Calculated properties

r2SCAN+rVV10 run on amorphous Si53Ca47 oxide (remark: a learned potential made the glass) finished: vibrational entropy at 300 K = 2.07 k_B per atom, zero-point energy per atom = 85.9 meV atom⁻¹
r²SCAN run on Ba2Mg4Sn3Sb [P-4m2] finished: convex hull distance ΔE_hull = 67 meV atom⁻¹, atomisation energy per atom = 2.93 eV per atom, DOS(EF) = 0.18 per eV per atom, bare electronic specific heat coefficient γ = 4.2 mJ/(mol K²), calculated density = 4.79 g cm⁻³, spin-orbit-corrected formation energy per atom = -0.611 eV per atom
r²SCAN run on Cr2FeC2 [Cmcm] finished: convex hull distance ΔE_hull = 149 meV atom⁻¹, atomisation energy per atom = 5.23 eV per atom, DOS(EF) = 0.58 per eV per atom, bare electronic specific heat coefficient γ = 6.80 mJ/(mol K²), calculated density = 6.78 g cm⁻³
r²SCAN run on Cu6As [R-3m] finished: convex hull distance ΔE_hull = 65 meV atom⁻¹, atomisation energy per atom = 3.68 eV per atom, DOS(EF) = 0.24 per eV per atom, bare electronic specific heat coefficient γ = 3.99 mJ/(mol K²), calculated density = 8.82 g cm⁻³; vs lab value: Cu6As (algodonite, P63/mmc): density 8.38 g/cm³ (specific gravity)
r²SCAN run on Al4IrNiSc2 [Amm2] finished: convex hull distance ΔE_hull = 40 meV atom⁻¹, atomisation energy per atom = 5.07 eV per atom, DOS(EF) = 0.55 per eV per atom, bare electronic specific heat coefficient γ = 10.32 mJ/(mol K²), calculated density = 5.64 g cm⁻³, spin-orbit-corrected formation energy per atom = -0.791 eV per atom
PBEsol+DMFT run on SnCuCoSc [F-43m] finished: Sommerfeld coefficient γ = 11.028 mJ/(mol K²)
r²SCAN run on In2ZnCo2Ti5 [P4/mbm] finished: convex hull distance ΔE_hull = 116 meV atom⁻¹, atomisation energy per atom = 4.13 eV per atom, DOS(EF) = 0.64 per eV per atom, bare electronic specific heat coefficient γ = 15.1 mJ/(mol K²), calculated density = 6.68 g cm⁻³
r2SCAN+rVV10 run on Pd2Y5Te2 [Cmce] finished: convex hull distance ΔE_hull = 21 meV atom⁻¹, atomisation energy per atom = 5.06 eV per atom, DOS(EF) = 0.84 per eV per atom, bare electronic specific heat coefficient γ = 17.73 mJ/(mol K²), calculated density = 6.44 g cm⁻³, spin-orbit-corrected formation energy per atom = -1.094 eV per atom
PBEsol+DMFT run on Ag2ZnPd4 [Immm], in the Pd4Ag2Hg lattice finished: Sommerfeld coefficient γ = 7.252 mJ/(mol K²)
r2SCAN+rVV10 run on Ge36S64 glass (at.%) (remark: a learned potential made the glass) finished: vibrational entropy at 300 K = 3.69 k_B per atom, zero-point energy per atom = 41.8 meV atom⁻¹
r²SCAN run on Sr2RhPt3As4 [P-4m2] finished: convex hull distance ΔE_hull = 89 meV atom⁻¹, atomisation energy per atom = 4.60 eV per atom, DOS(EF) = 0.59 per eV per atom, bare electronic specific heat coefficient γ = 14.0 mJ/(mol K²), calculated density = 9.78 g cm⁻³, spin-orbit-corrected formation energy per atom = -0.828 eV per atom
r²SCAN run on In2ZnIr5B2 [P4/mbm] finished: convex hull distance ΔE_hull = 58 meV atom⁻¹, atomisation energy per atom = 5.66 eV per atom, DOS(EF) = 0.13 per eV per atom, bare electronic specific heat coefficient γ = 3.1 mJ/(mol K²), calculated density = 15.71 g cm⁻³, spin-orbit-corrected formation energy per atom = -0.209 eV per atom
PBEsol+DMFT run on Cu3Co2Rh2Ir [Fmmm] finished: Sommerfeld coefficient γ = 83.36 mJ/(mol K²)
r²SCAN run on RhZrGe [P-62m] finished: convex hull distance ΔE_hull = 89 meV atom⁻¹, atomisation energy per atom = 5.92 eV per atom, DOS(EF) = 0.16 per eV per atom, bare electronic specific heat coefficient γ = 1.11 mJ/(mol K²), calculated density = 8.71 g cm⁻³
r²SCAN run on Ag3Ga8Al2 [C2/m] finished: convex hull distance ΔE_hull = 123 meV atom⁻¹, atomisation energy per atom = 2.86 eV per atom, DOS(EF) = 0.32 per eV per atom, bare electronic specific heat coefficient γ = 9.6 mJ/(mol K²), calculated density = 6.55 g cm⁻³
PBEsol+DMFT run on gamma′-Co3Ti, (110) biaxial strain, ε = +1.2% finished: Sommerfeld coefficient γ = 25.700 mJ/(mol K²)